Calculated properties

C15 LaRu2 [Fd-3m]
functional: r²SCAN
unit-cell volume: 454.6 Å³
number of atoms in the cell: 24

Cu9PdNi2 [P4/mmm]
functional: r²SCAN
conventional cell volume (Z = 1): 138.6 Å³
volume per atom: 11.55 Å³

CaTa2B6 [P6/mmm]
functional: GGA-PBE
cell volume: 87.66 Å³
number of formula units Z: 1
volume per atom: 9.740 Å³

InRbBr4 [P21/c]
functional: GGA-PBEsol
unit cell volume: 410.3 Å³
number of atoms in the cell: 12

Na5Ir3O12 [R-3]
functional: r²SCAN
volume of the conventional unit cell (hexagonal axes): 690.0 Å³
number of formula units Z: 3

C15 V2Hf
functional: SCAN
unit cell volume (24 atoms): 391.9 Å³
volume per atom: 16.33 Å³

PdIr2 [I4/mmm]
functional: PET-OMat-S (machine-learned potential)
unit cell volume (6 atoms): 88.59 Å³

Sc2Ge2Te5 [P-3m1]
functional: rev-vdW-DF2
cell volume V: 256.8 Å³
number of formula units Z: 1
volume per atom: 28.54 Å³

SnAuPd4 [C2/m]
functional: PET-MAD-S 1.6 (machine-learned potential)
unit cell volume: 194.3 Å³
number of formula units Z: 2

SnTl2Te [I-42d]
functional: TPSSh
volume of the conventional unit cell: 636.0 Å³
number of formula units Z: 4

CdKSb [P4/nmm]
functional: GGA-PBEsol
unit cell volume: 186.9 Å³
number of atoms in the cell: 6

Au3SeF [P-1]
functional: r2SCAN+rVV10
cell volume: 1518 Å³
number of formula units Z: 16
volume per atom: 18.98 Å³